Simulation summary

Q: What does r2SCAN with HSE06 band edges give for a hydrogen vacancy (V_H) in CaH₂P₂O₇ (C2/c) (remark: further charges may be stable)?
A: The ZPL energy for electron capture by the 0 charge state is 5.87 eV, the Franck–Condon shift for electron capture at charge 0 is 1.50 eV, the mean phonon energy of the q → q − 1 electron-capture transition with q = 0 is 98 meV, the lower limit of the Huang-Rhys parameter for electron capture at q = 0 is 15.3, the classical barrier height E_b for radiationless electron capture at defect charge 0 is 3.18 eV and the PL peak position for radiative electron capture by the 0 charge state is 4.37 eV.

Task: estimate the DFT-r2SCAN result for In₃PAsBi (Imm2).
Answer: lowest optical phonon frequency at Γ (imaginary shown as negative) 31.61 cm-1, direction-averaged lattice contribution to the thermal conductivity at room temperature 5.403 W/mK and orientation-averaged phonon thermal conductivity at room temperature for isotopically pure material 5.407 W/mK

Q: What does r2SCAN+rVV10 give for Al₂HfTe₅ (C2/m)?
A: The theoretical density is 5.55 g/cm³, the energy above the convex hull of competing phases is 29 meV atom⁻¹, the cohesive energy E_c is 4.00 eV per atom and the electronic DOS g(E_F) is 0.15 per eV per atom.

Q: What does r2SCAN+rVV10 give for LaPrBr₅ (P2₁/m) (remark: 4f levels left out)?
A: The ΔE_hull is 0.0 meV atom⁻¹, the theoretical density is 5.12 g/cm³ and the non-4f contribution to the total magnetic moment is 0.00 μB per formula unit.

Q: What does DFT-HSE06 give for ZnAlCrO₄ (Imma)?
A: The volume per atom is 9.9 Å3/atom.

Task: estimate the DFT-HSE06 result for GdAg₈Hg₁₅BeB₇Se₃₂ (P4̄).
Answer: theoretical band gap E_g 0.96 eV

Q: What does DFT-r2SCAN give for the NbV₃Cr₄Al₄(0001) surface (P3̄m1)?
A: The surface formation energy is 2.23 J/m^2.

Task: estimate the vdW-DF2 result for BaSrAu₂P₂ (P3̄m1).
Answer: bulk modulus K 50 GPa

Q: What does RPA@r2SCAN give for NbMo2 (P-3m1)?
A: The formation energy from the elements is -0.09 eV per atom.

Task: estimate the DFT-r2SCAN result for Zn2PdF8 (C2/m).
Answer: ΔE_hull 58 meV atom⁻¹, cohesive energy E_c 3.31 eV per atom and theoretical density 4.96 g/cm³

Task: estimate the r2SCAN+rVV10 shifted to the HSE06 gap result for CsSmGeSe4 (P212121).
Answer: static refractive index n(0) 2.37, high-frequency relative permittivity 5.62, refractive index at 589 nm 2.53, birefringence in the long-wavelength limit 0.117, 589 nm birefringence 0.172 and direct absorption onset at α = 1 μm⁻¹ 2.75 eV

Q: What does r2SCAN+rVV10 give for Na₂USe₃ (C2/m)?
A: The bulk modulus K is 37 GPa.

Task: estimate the DFT-r2SCAN result for Na₅TlF₈ (I4̄).
Answer: Tl–F nearest-neighbor distance 2.21 Å and Na–F nearest-neighbor distance 2.26 Å

Task: estimate the PET-OMat-S (machine-learned potential) result for BaSrNb₂O₆ (Fm3̄m) (under 5 GPa) (remark: without LO-TO splitting).
Answer: highest phonon wavenumber at q = 0 (without LO–TO splitting) 776 cm-1

Q: What does DFT-r2SCAN give for HfTiSnC (P3̄m1)?
A: The theoretical electronic band gap E_g with SOC included is 0.00 eV.

Q: What does DFT-r2SCAN give for BaIr₂O₆ (P3̄1m)?
A: The fractional change in magnetic moment per fractional change in volume is 1.51 and the bulk modulus −V(∂P/∂V) is 81.7 GPa.

Q: What does DFT-r2SCAN give for Mg₆GaAl₂ (C2/c)?
A: The Ga 4s PDOS at E_F (states/eV/Ga atom) is 0.059, the Ga 4p PDOS at E_F (states/eV/Ga atom) is 0.59 and the Al 3p PDOS at E_F (states/eV/Al atom) is 0.38.

Task: estimate the DFT-r2SCAN result for Sc₃MgN (Cm).
Answer: D(E_F) 0.72 per eV per atom

Task: estimate the DD-RSH-CAM result for Nb on Mo's site in Cu2MoS4 (P-42m).
Answer: E(+/0) - E_VBM 0.39 eV, E_CBM - E(+/0) 1.88 eV, E(0/−) - E_VBM 0.67 eV and E_CBM - E(0/−) 1.60 eV

Q: What does r2SCAN+rVV10 give for KAu₁₁Ga₂₀ (P3̄m1)?
A: The bulk modulus K is 73 GPa.

Q: What does r2SCAN+rVV10 shifted to the HSE06 gap give for Zn₂AsBr (I4̄2d)?
A: The theoretical onset energy in excess of the band gap E_g is 0.14 eV, the direct absorption onset at α = 10 μm⁻¹ is 3.35 eV, the absorption coefficient at 589 nm from direct transitions is 0.00 per μm and the η_max of an ideal 0.5 μm thick solar cell (direct transitions only) is 14.4 %.

Q: What does DFT-HSE06 give for the Pd₃Cu₂In(010) surface (Cmmm) (film thickness 18.5 Å)?
A: The theoretical band gap E_g is 0.00 eV.

Q: What does DFT-r2SCAN give for BaCuZn₂ (Cmcm) (uniaxial strain ε = -0.75% along [100])?
A: The electronic DOS in a window of about ±0.2 eV centered on the Fermi energy is 0.447 states/eV per atom, the strain energy E_s is 0.225 meV atom⁻¹ and the uniaxial stress (+ tensile, − compressive) is -0.522 GPa.

Task: estimate the DFT-HSE06 result for MnFe5Ga6 (Immm) (remark: not the ground state).
Answer: electronic DOS in a window of about ±0.4 eV centered on the Fermi energy 0.224 states/eV per atom, electron spin polarization in an energy window around E_F -6.72 % and largest atomic spin magnetic moment 3.617 μ_B